{"formula": "Al2TaHf3C2", "sg": "P-3m1", "xc": "DFT-PBEsol", "unit cell volume [Å³]": 251.1, "number of formula units Z": 2}
{"formula": "NiZn3", "sg": "I4/mmm", "xc": "DFT-r2SCAN", "unit cell volume [Å³]": 100.7, "number of atoms in the cell": 8, "volume per atom [Å³]": 12.59}
{"formula": "SnPdS", "sg": "Pca21", "xc": "rev-vdW-DF2", "unit cell volume (12 atoms) [Å³]": 235.7}
{"formula": "MoAsTe2", "sg": "P-3m1", "xc": "optB86b-vdW", "unit cell volume (8 atoms) [Å³]": 202.3}
{"formula": "pilsenite (Bi4Te3)", "xc": "vdW-DF3-opt2", "unit cell volume (hexagonal axes) [Å³]": 727.9, "number of atoms in the cell": 21}
{"formula": "Y2AgIn8", "sg": "P4/mmm", "xc": "DFT-r2SCAN", "unit cell volume [Å³]": 270.4, "number of formula units Z": 1}
{"formula": "AgSbS", "sg": "Pnma", "xc": "r2SCAN+rVV10", "unit cell volume (Z = 4) [Å³]": 319.1}
{"formula": "Cs2GeSnBr2Cl4", "sg": "I4/mmm", "xc": "DFT-PBEsol", "unit cell volume (20 atoms) [Å³]": 644.5}